When interstitial Ca in cotunnite-type CaH2 (space group Pnma) is calculated with r²SCAN with HSE06 band edges, the unpaired electrons (charge +2) is 0.00 and the unpaired electrons (charge +1) is 1.
When Ca8W7TeO32 (space group P-4) is calculated with r²SCAN, the density is 5.98 g/cm³, the energy above competing phases is 7 meV/atom and the cohesive energy is 6.21 eV/atom.
We ran MVS on ScNi5 (space group F-43m) (-0.8% biaxial strain in the (111) plane) and found that its density of states within about 0.2 eV of the Fermi level is 1.335 states/eV per atom.
When TaNb$_{12}$Pt$_3$ (space group Pmmm) is calculated with r²SCAN, the resistivity times mean free path along worst axis is 25.4 ×10⁻¹⁶ Ω m².
We ran r²SCAN on BaVS$_3$ (space group Cc) and found that its mean electron effective mass is 3.50 electron masses.
When Bi6SeO12 (space group R-3) is calculated with r²SCAN, the elastic constant (C11) is 96.4 GPa, the elastic constant (C12) is 51.7 GPa, the elastic constant (C13) is 55.6 GPa, the elastic constant (C33) is 214 GPa, the elastic constant (C44) is 16.8 GPa and the elastic constant (C14) is 13.9 GPa.
We ran SevenNet-0 (machine-learned potential) on BiNbO$_4$ (space group P2/c) and found that its shear modulus (Hill average) is 35.81 GPa, its Young's modulus (Hill average) is 93.43 GPa, its Poisson's ratio (Hill average) is 0.304, its longitudinal speed of sound in a polycrystal is 4.190 km/s, its transverse speed of sound in a polycrystal is 2.221 km/s and its elastic Debye temperature is 307.0 K.
We ran r²SCAN on TbNiC$_2$ (space group Amm2) and found that its wavelength (dip in reflectance) is 440 nm and its reflectance (dip in reflectance) is 33 %.
When TaPtCoAl (space group P4mm) is calculated with HSE06 (remark: doubtful: it includes the strain energy of another functional's geometry), the formation energy is -0.58 eV per atom.
When Cs$_4$SrMg$_3$F$_{12}$ (space group R$\bar{3}$m) is calculated with r²SCAN, the r2SCAN gap without the coupling is 7.72 eV.
When Au$_4$MnS$_4$ (space group I$\bar{4}$2m) is calculated with PBEsol, the density of states within about 0.2 eV of the Fermi level is 0.376 states/eV per atom, the spin polarisation near the Fermi level is 63.78 % and the largest spin moment on one atom is 3.227 μB.
When IrV$_2$S$_4$ (space group C2/m) is calculated with r²SCAN, the Curie Weiss temperature is -385 K.
When a randomly substituted solid solution of YCr$_x$P$_{1-x}$O$_4$ (x = 0.25) (space group I4$_1$/amd) is calculated with HSE06, the computed band gap is 2.43 eV.
Measurements on KVO3 (Pbcm) find a bulk modulus of 84.7 GPa (single crystal, isothermal, linear P-V fit, single-crystal XRD). When KVO$_3$ (space group Pbcm) is calculated with r²SCAN, the bulk modulus is 33 GPa.
We ran HISS on HCuTlSeO$_5$ (space group P2$_1$/m) (remark: not the ground state; doubtful) and found that its computed widest gap near the Fermi level is 4.422 eV.
When CrMn$_5$Fe$_2$ (space group I4/mmm) is calculated with r²SCAN, the log moment slope with log volume is 0.68 and the hydrostatic bulk modulus is 109 GPa.